compound & functional & unit cell volume (hexagonal axes) [Å³] & number of atoms in the cell \\
\hline
calcite-type NaNO$_3$ & PBE+D3(BJ) & 375.3 & 30 \\